First-principles data

With r²SCAN+U, we obtain for tetragonal MoAlBa₂O₆ (space group I4/mmm) an average spin moment per Mo atom including induced moments of 1 Bohr magnetons.
With strained cells' levels (r²SCAN, without spin-orbit coupling), we obtain for cubic RhSbTe (space group P2₁3) (temperature: 600, bands: hse06, carriers: electrons, doping: 19) a deformation potential constant E_1 for electrons of 2.4 eV.
With r²SCAN, we obtain for triclinic Bi₂GaMg₄ (space group P1) a volume of 24.6 Å^3/atom.
With r²SCAN+rVV10, we obtain for orthorhombic ZnAgRbTe₂ (space group Cmme) an EFG tensor eigenvalue V_zz for Zn of -1.26 ×10²¹ V/m², an EFG asymmetry parameter η at the Zn site of 0.04, a Zn NQCC (absolute value) of 3.71 MHz, a frequency of the uppermost Zn NQR line of 1.11 MHz, an EFG tensor eigenvalue V_zz for Te of 12.8 ×10²¹ V/m² and an EFG asymmetry parameter η at the Te site of 0.39.
With r²SCAN + SOC, we obtain for tetragonal MgAg₂GeTe₄ (space group I-42m) (remark: The undoped crystal's own electrons and holes change the coefficient by 10 μV/K or more up to 10¹⁸ per cm³ at 300 K, up to 10¹⁹ at 600 K and up to 10²⁰ at 900 K, and the second set's often at heavier doping and lower temperature too. Those values, of which some even have their sign reversed, hang on the gap, and on giving electrons and holes the same relaxation time. r2SCAN usually makes a gap too narrow. HSE06 gives these bands a gap of 0.60 eV) a thermopower S (undoped, T = 300 K) of -235 μV K⁻¹, a thermopower S (undoped, T = 600 K) of -103 μV K⁻¹ and a thermopower S (undoped, T = 900 K) of -36 μV K⁻¹.
With WC, we obtain for orthorhombic PtSnO₄ (space group Fdd2) a formation enthalpy of -1.10 eV/atom.
With r²SCAN+rVV10, we obtain for C13H13F2IN2 (space group P-1) an energy above the ground-state hull of 290 meV atom⁻¹, an E_coh of 4.78 eV/atom, a density of 1.92 g cm⁻³ and an E_form (SOC) of -0.153 eV/atom.
Calculations on orthorhombic Ag₂SeO₄ (space group Fddd) with r²SCAN + SOC (remark: The undoped crystal's own electrons and holes change the coefficient by 10 μV/K or more up to 10¹⁸ per cm³ at 600 K and up to 10¹⁹ at 900 K, and the second set's often at heavier doping and lower temperature too. Those values, of which some even have their sign reversed, hang on the gap, and on giving electrons and holes the same relaxation time. r2SCAN usually makes a gap too narrow. HSE06 gives these bands a gap of 2.16 eV) yield an intrinsic a-axis conductivity per unit relaxation time (σ_a/τ) at T = 600 K of 0.0025 ×10¹⁸ per Ω m s, an intrinsic a-axis conductivity per unit relaxation time (σ_a/τ) at T = 900 K of 0.074 ×10¹⁸ per Ω m s, an intrinsic σ/τ along b at 600 K of 0.0026 ×10¹⁸ per Ω m s, an intrinsic σ/τ along b at 900 K of 0.078 ×10¹⁸ per Ω m s, an undoped conductivity σ along lattice vector c divided by scattering time τ at 600 K of 0.0034 ×10¹⁸ per Ω m s and an undoped conductivity σ along lattice vector c divided by scattering time τ at 900 K of 0.10 ×10¹⁸ per Ω m s.
With r²SCAN, we obtain for rhombohedral Cr₃Mn₃S₈ (space group R-3m) a density of 3.69 g cm⁻³.
Calculations on tetragonal Pt₂RuLa₃ (space group P4/mmm) with r²SCAN yield a 400–700 nm absorption cross section per volume of a sphere in water in the small-particle limit of 15 μm²/μm³ and a 700–1350 nm absorption cross section per volume of a sphere in water in the small-particle limit of 5.7 μm²/μm³.
Calculations on orthorhombic ordered Cu₂CdSi₀.₅Ge₀.₅S₄ (space group Amm2) (using the Cu₄Zn₂SiGeS₈ cell parameters) with LDA yield a reciprocal of the direction-averaged inverse hole effective mass of 0.433 m0.
With r²SCAN+rVV10, we obtain for orthorhombic ZrCuTlTe₂S (space group Cmcm) a wavelength at the reflectance minimum of 440 nm and a reflectance at the dip minimum of 38 %.
Calculations on a film of La on c-BN(001) with r²SCAN yield a γ_int of -0.08 J m-2.
With r²SCAN, we obtain for triclinic BiGd₃O₇ (space group P-1) (at a temperature of 600 K) a median free path of the heat carriers of 24 nm, a κ-weighted median phonon speed of 2.7 km/s and a median heat-carrier lifetime of 6.8 ps.
With r²SCAN, we obtain for rhombohedral FeCo₃S₈ (space group R-3) a density of states at the Fermi energy of 0.30 per eV per atom.
With r²SCAN+rVV10, we obtain for monoclinic ordered TlIn₁.₅Ga₀.₅I₃ (space group C2/m) a mean Bader effective charge Q_B of Tl of 0.57 e, a mean Bader effective charge Q_B of In of 0.63 e, a mean Bader effective charge Q_B of Ga of 0.56 e and a mean Bader effective charge Q_B of I of -0.60 e.
Calculations on orthorhombic Ru₃Tb₂Ge₅ (space group Ibam) with r²SCAN yield an ε″ (interband, 3 eV) of 15 and an ε″ (interband, 5 eV) of 12.
Calculations on monoclinic MnY₂Na₃Se₆ (space group C2/m) with r²SCAN yield a formation enthalpy of -1.62 eV/atom.
With r²SCAN, we obtain for lacroixite (NaAlPO₄F) a vibrational Helmholtz free energy at 50 K of 90 meV atom⁻¹, a vibrational Helmholtz free energy at 100 K of 89 meV atom⁻¹, a vibrational Helmholtz free energy at 200 K of 83 meV atom⁻¹, a vibrational Helmholtz free energy at 298 K of 71 meV atom⁻¹, a vibrational Helmholtz free energy at 600 K of 3 meV atom⁻¹ and a vibrational Helmholtz free energy at 1000 K of -140 meV atom⁻¹.
Calculations on the Ta 4f core level of M-type LuTaO4 (space group C2/c) (reference: tantalum, in space group 229) with r²SCAN yield a core-level-to-VBM binding energy difference of 23.42 eV, a core-level shift of 1.82 eV, a ΔBE (initial-state contribution) of -0.14 eV and a final-state contribution to the core-level shift of 1.96 eV.
Calculations on tetragonal AlBN₂ (space group P-4m2) with rSCAN yield a volume of 8.0 Å^3/atom.
With r²SCAN with HSE06 band edges, we obtain for an Al substitutional on Mg (AlMg) in tetragonal MgBaO₂ (space group P4/nmm) (Δμ at the growth limit of lowest defect ΔH_f) a formation energy E_f of the defect with charge +1 for a Fermi level at the top of the valence band of -3.27 eV and a formation energy E_f of the defect with charge 0 for a Fermi level at the top of the valence band of 0.90 eV.
Calculations on V2CrIr9 (space group P4/mmm) with HSE06 yield a density of electronic states g(E) within roughly 0.4 eV on either side of the Fermi level of 0.470 states/eV per atom, a spin polarisation in the vicinity of the Fermi level of 35.72 % and a highest spin magnetic moment among all atomic sites of 2.965 Bohr magnetons.
With r²SCAN, we obtain for monoclinic Pd₄Mg₇La₃ (space group C2/m) a minimum Mg–Pd interatomic distance of 2.69 angstrom and a minimum La–Pd interatomic distance of 3.07 angstrom.